{"compound": "Zn₄Cu₄Zr", "space_group": "I4/mmm", "method": "r²SCAN", "Zr 4d partial density of states at the Fermi level per eV per Zr atom": 1.25, "Cu 3d partial density of states at the Fermi level per eV per Cu atom": 0.13, "Zn 3d partial density of states at the Fermi level per eV per Zn atom": 0.009}
{"compound": "Sn₅La₈Sb", "space_group": "I-4", "method": "r²SCAN", "La 5d partial density of states at the Fermi level per eV per La atom": 1.29, "La 4f partial density of states at the Fermi level per eV per La atom": 0.080, "Sn 5s partial density of states at the Fermi level per eV per Sn atom": 0.010, "Sn 5p partial density of states at the Fermi level per eV per Sn atom": 0.11, "Sb 5s partial density of states at the Fermi level per eV per Sb atom": 0.010, "Sb 5p partial density of states at the Fermi level per eV per Sb atom": 0.065}
{"compound": "Zn₆Au₂Ag", "space_group": "C2/m", "method": "r²SCAN", "Ag 4d partial density of states at the Fermi level per eV per Ag atom": 0.031, "Au 5d partial density of states at the Fermi level per eV per Au atom": 0.049, "Zn 3d partial density of states at the Fermi level per eV per Zn atom": 0.005}
{"compound": "ZnNi₂B", "space_group": "C2/m", "method": "r²SCAN", "Ni 3d partial density of states at the Fermi level per eV per Ni atom": 0.40, "Zn 3d partial density of states at the Fermi level per eV per Zn atom": 0.009, "B 2p partial density of states at the Fermi level per eV per B atom": 0.20}
{"compound": "InFe₆Sc₁₂", "space_group": "Im-3", "method": "r²SCAN", "Sc 3d partial density of states at the Fermi level per eV per Sc atom": 0.79, "Fe 3d partial density of states at the Fermi level per eV per Fe atom": 0.62, "In 5s partial density of states at the Fermi level per eV per In atom": 0.009, "In 5p partial density of states at the Fermi level per eV per In atom": 0.33}
{"compound": "LaCoRuB2", "space_group": "I-4m2", "method": "r²SCAN", "La 5d partial density of states at the Fermi level per eV per La atom": 0.31, "La 4f partial density of states at the Fermi level per eV per La atom": 0.043, "Co 3d partial density of states at the Fermi level per eV per Co atom": 0.35, "Ru 4d partial density of states at the Fermi level per eV per Ru atom": 0.22, "B 2p partial density of states at the Fermi level per eV per B atom": 0.11}
{"compound": "PdBiCa₂O₆", "space_group": "P2₁/c", "method": "r²SCAN", "Ca 3d partial density of states at the Fermi level per eV per Ca atom": 0.023, "Bi 6s partial density of states at the Fermi level per eV per Bi atom": 0.27, "Bi 6p partial density of states at the Fermi level per eV per Bi atom": 0.024, "Pd 4d partial density of states at the Fermi level per eV per Pd atom": 0.56, "O 2p partial density of states at the Fermi level per eV per O atom": 0.20}
{"compound": "Pd6AuSn", "space_group": "C2/m", "method": "r²SCAN", "Pd 4d partial density of states at the Fermi level per eV per Pd atom": 0.56, "Au 5d partial density of states at the Fermi level per eV per Au atom": 0.21, "Sn 5s partial density of states at the Fermi level per eV per Sn atom": 0.13, "Sn 5p partial density of states at the Fermi level per eV per Sn atom": 0.31}
{"compound": "Ru₅MoTi₆", "space_group": "Immm", "method": "r²SCAN", "Ti 3d partial density of states at the Fermi level per eV per Ti atom": 0.29, "Mo 4d partial density of states at the Fermi level per eV per Mo atom": 0.81, "Ru 4d partial density of states at the Fermi level per eV per Ru atom": 0.27}
{"compound": "AlZn₃Mg₄Sr₂", "space_group": "P-4m2", "method": "r²SCAN", "Sr 4d partial density of states at the Fermi level per eV per Sr atom": 1.01, "Zn 3d partial density of states at the Fermi level per eV per Zn atom": 0.006, "Al 3p partial density of states at the Fermi level per eV per Al atom": 0.69}
{"compound": "Au₃Ag₂Mg₄", "space_group": "C2/m", "method": "r²SCAN", "Ag 4d partial density of states at the Fermi level per eV per Ag atom": 0.027, "Au 5d partial density of states at the Fermi level per eV per Au atom": 0.049}
{"compound": "LaIrPdGe2", "space_group": "P4/nmm", "method": "r²SCAN", "La 5d partial density of states at the Fermi level per eV per La atom": 0.61, "La 4f partial density of states at the Fermi level per eV per La atom": 0.070, "Ir 5d partial density of states at the Fermi level per eV per Ir atom": 0.27, "Pd 4d partial density of states at the Fermi level per eV per Pd atom": 0.18, "Ge 4s partial density of states at the Fermi level per eV per Ge atom": 0.043, "Ge 4p partial density of states at the Fermi level per eV per Ge atom": 0.27}
{"compound": "Au₂Rh₃Ca₈", "space_group": "Cmmm", "method": "r²SCAN", "Ca 3d partial density of states at the Fermi level per eV per Ca atom": 0.23, "Rh 4d partial density of states at the Fermi level per eV per Rh atom": 0.19, "Au 5d partial density of states at the Fermi level per eV per Au atom": 0.010}
{"compound": "Sr₃AtO₆", "space_group": "R-3", "method": "r²SCAN", "Sr 4d partial density of states at the Fermi level per eV per Sr atom": 0.009, "At 6p partial density of states at the Fermi level per eV per At atom": 0.00, "O 2p partial density of states at the Fermi level per eV per O atom": 0.080}
{"compound": "CoPd4Pt4", "space_group": "I4/mmm", "method": "r²SCAN", "Co 3d partial density of states at the Fermi level per eV per Co atom": 0.78, "Pd 4d partial density of states at the Fermi level per eV per Pd atom": 0.79, "Pt 5d partial density of states at the Fermi level per eV per Pt atom": 0.97}
{"compound": "Rh₂MnY", "space_group": "Fm-3m", "method": "r²SCAN", "Y 4d partial density of states at the Fermi level per eV per Y atom": 0.36, "Mn 3d partial density of states at the Fermi level per eV per Mn atom": 0.19, "Rh 4d partial density of states at the Fermi level per eV per Rh atom": 0.33}
{"compound": "Ru₃CoSr₂Si₄", "space_group": "P-4m2", "method": "r²SCAN", "Sr 4d partial density of states at the Fermi level per eV per Sr atom": 0.52, "Co 3d partial density of states at the Fermi level per eV per Co atom": 0.60, "Ru 4d partial density of states at the Fermi level per eV per Ru atom": 0.70, "Si 3p partial density of states at the Fermi level per eV per Si atom": 0.31}
{"compound": "SrIrIn3Ga", "space_group": "Pmma", "method": "r²SCAN", "Sr 4d partial density of states at the Fermi level per eV per Sr atom": 0.24, "Ir 5d partial density of states at the Fermi level per eV per Ir atom": 0.29, "In 5s partial density of states at the Fermi level per eV per In atom": 0.022, "In 5p partial density of states at the Fermi level per eV per In atom": 0.27, "Ga 4s partial density of states at the Fermi level per eV per Ga atom": 0.063, "Ga 4p partial density of states at the Fermi level per eV per Ga atom": 0.17}
{"compound": "Ca2Zn4GaAl3", "space_group": "P-4m2", "method": "r²SCAN", "Ca 3d partial density of states at the Fermi level per eV per Ca atom": 0.36, "Zn 3d partial density of states at the Fermi level per eV per Zn atom": 0.013, "Ga 4s partial density of states at the Fermi level per eV per Ga atom": 0.045, "Ga 4p partial density of states at the Fermi level per eV per Ga atom": 0.36, "Al 3p partial density of states at the Fermi level per eV per Al atom": 0.52}
{"compound": "AlZn₃Ba₂Ge₄", "space_group": "P-4m2", "method": "r²SCAN", "Ba 5d partial density of states at the Fermi level per eV per Ba atom": 0.12, "Zn 3d partial density of states at the Fermi level per eV per Zn atom": 0.008, "Al 3p partial density of states at the Fermi level per eV per Al atom": 0.082, "Ge 4s partial density of states at the Fermi level per eV per Ge atom": 0.028, "Ge 4p partial density of states at the Fermi level per eV per Ge atom": 0.22}
{"compound": "In₆Ag₂Sr", "space_group": "P4/mmm", "method": "r²SCAN", "Sr 4d partial density of states at the Fermi level per eV per Sr atom": 0.41, "Ag 4d partial density of states at the Fermi level per eV per Ag atom": 0.040, "In 5s partial density of states at the Fermi level per eV per In atom": 0.11, "In 5p partial density of states at the Fermi level per eV per In atom": 0.39}
{"compound": "AuPtTi₆", "space_group": "Pm-3", "method": "r²SCAN", "Ti 3d partial density of states at the Fermi level per eV per Ti atom": 0.83, "Pt 5d partial density of states at the Fermi level per eV per Pt atom": 0.15, "Au 5d partial density of states at the Fermi level per eV per Au atom": 0.093}
{"compound": "Pt₄Pd₇Ru", "space_group": "P-3m1", "method": "r²SCAN", "Ru 4d partial density of states at the Fermi level per eV per Ru atom": 1.41, "Pd 4d partial density of states at the Fermi level per eV per Pd atom": 1.40, "Pt 5d partial density of states at the Fermi level per eV per Pt atom": 1.34}
{"compound": "Ir₃Rh₂Cr₄", "space_group": "C2/m", "method": "r²SCAN", "Cr 3d partial density of states at the Fermi level per eV per Cr atom": 0.80, "Rh 4d partial density of states at the Fermi level per eV per Rh atom": 0.54, "Ir 5d partial density of states at the Fermi level per eV per Ir atom": 0.82}
{"compound": "Ti₃FrF₉", "space_group": "C2/m", "method": "r2SCAN+U", "Ti 3d partial density of states at the Fermi level per eV per Ti atom": 0.93, "F 2p partial density of states at the Fermi level per eV per F atom": 0.024}
{"compound": "silicon monoselenide", "space_group": "C2", "method": "r2SCAN+rVV10", "Si 3p partial density of states at the Fermi level per eV per Si atom": 0.025, "Se 4p partial density of states at the Fermi level per eV per Se atom": 0.022}
{"compound": "Sn₆SbAs₂Te₃", "space_group": "C2/m", "method": "r2SCAN+rVV10", "Te 5s partial density of states at the Fermi level per eV per Te atom": 0.019, "Te 5p partial density of states at the Fermi level per eV per Te atom": 0.55}
{"compound": "Fe₇Ta₄Ge₆", "space_group": "Im-3m", "method": "r²SCAN", "Ta 5d partial density of states at the Fermi level per eV per Ta atom": 0.44, "Fe 3d partial density of states at the Fermi level per eV per Fe atom": 0.58, "Ge 4s partial density of states at the Fermi level per eV per Ge atom": 0.009, "Ge 4p partial density of states at the Fermi level per eV per Ge atom": 0.12}
{"compound": "AlGa₄Zn", "space_group": "C2/c", "method": "r²SCAN", "Zn 3d partial density of states at the Fermi level per eV per Zn atom": 0.014, "Ga 4s partial density of states at the Fermi level per eV per Ga atom": 0.11, "Ga 4p partial density of states at the Fermi level per eV per Ga atom": 0.28, "Al 3p partial density of states at the Fermi level per eV per Al atom": 0.23}
{"compound": "Al₃IrY₃Si₂", "space_group": "P-62m", "method": "r²SCAN", "Y 4d partial density of states at the Fermi level per eV per Y atom": 0.42, "Ir 5d partial density of states at the Fermi level per eV per Ir atom": 0.21, "Al 3p partial density of states at the Fermi level per eV per Al atom": 0.13, "Si 3p partial density of states at the Fermi level per eV per Si atom": 0.076}
{"compound": "Sc4Co3Ag", "space_group": "P4/mmm", "method": "r²SCAN", "Sc 3d partial density of states at the Fermi level per eV per Sc atom": 0.38, "Co 3d partial density of states at the Fermi level per eV per Co atom": 0.14, "Ag 4d partial density of states at the Fermi level per eV per Ag atom": 0.041}
{"compound": "InHg₄Br", "space_group": "P-1", "method": "r²SCAN", "Hg 5d partial density of states at the Fermi level per eV per Hg atom": 0.002, "In 5s partial density of states at the Fermi level per eV per In atom": 0.023, "In 5p partial density of states at the Fermi level per eV per In atom": 0.23, "Br 4p partial density of states at the Fermi level per eV per Br atom": 0.057}